First-principles data

| Formula | Space group | Theory | Result |
|---|---|---|---|
| LuPt2Cu3 | R3m | r2SCAN | unscreened plasma frequency 4.16 eV; square root of the mean-square Fermi velocity 5.78 ×10⁵ m/s; bulk resistivity × electron mean free path 16.8 ×10⁻¹⁶ Ω m²; ω<sub>p</sub>,min 4.02 eV; largest principal value of ω<sub>p</sub> 4.23 eV; resistivity–mean free path product along the best axis 16.2 ×10⁻¹⁶ Ω m² |
| Au<sub>2</sub>IrCa<sub>6</sub> | P2<sub>1</sub>/c | r2SCAN | unscreened plasma frequency 2.32 eV; square root of the mean-square Fermi velocity 3.67 ×10⁵ m/s; bulk resistivity × electron mean free path 36.3 ×10⁻¹⁶ Ω m²; ω<sub>p</sub>,min 1.79 eV; largest principal value of ω<sub>p</sub> 2.65 eV; resistivity–mean free path product along the best axis 28.6 ×10⁻¹⁶ Ω m² |
| AlNiFeHf | F-43m | r2SCAN | unscreened plasma frequency 3.66 eV; square root of the mean-square Fermi velocity 4.11 ×10⁵ m/s; bulk resistivity × electron mean free path 15.5 ×10⁻¹⁶ Ω m² |
| Al<sub>12</sub>RhLa<sub>4</sub> | Im-3m | r2SCAN | unscreened plasma frequency 3.39 eV; square root of the mean-square Fermi velocity 5.42 ×10⁵ m/s; bulk resistivity × electron mean free path 24.6 ×10⁻¹⁶ Ω m² |
| Sn<sub>3</sub>NiBa<sub>2</sub> | Fmmm | r2SCAN | unscreened plasma frequency 2.54 eV; square root of the mean-square Fermi velocity 3.60 ×10⁵ m/s; bulk resistivity × electron mean free path 30.2 ×10⁻¹⁶ Ω m²; ω<sub>p</sub>,min 1.40 eV; largest principal value of ω<sub>p</sub> 3.04 eV; resistivity–mean free path product along the best axis 22.2 ×10⁻¹⁶ Ω m² |
| MgInSn2Se5 | Cmc21 | r2SCAN+rVV10 | unscreened plasma frequency 1.41 eV; square root of the mean-square Fermi velocity 3.48 ×10⁵ m/s; bulk resistivity × electron mean free path 88.4 ×10⁻¹⁶ Ω m²; ω<sub>p</sub>,min 0.49 eV; largest principal value of ω<sub>p</sub> 2.23 eV; resistivity–mean free path product along the best axis 36.5 ×10⁻¹⁶ Ω m² |
| Mg6ZnIn2 | P-62m | r2SCAN | unscreened plasma frequency 5.93 eV; square root of the mean-square Fermi velocity 8.38 ×10⁵ m/s; bulk resistivity × electron mean free path 12.7 ×10⁻¹⁶ Ω m²; ω<sub>p</sub>,min 5.02 eV; largest principal value of ω<sub>p</sub> 7.44 eV; resistivity–mean free path product along the best axis 9.43 ×10⁻¹⁶ Ω m² |
| Co4MnY | F-43m, #216 | r2SCAN | unscreened plasma frequency 4.14 eV; square root of the mean-square Fermi velocity 2.82 ×10⁵ m/s; bulk resistivity × electron mean free path 10.0 ×10⁻¹⁶ Ω m²; transport spin polarisation 24 % |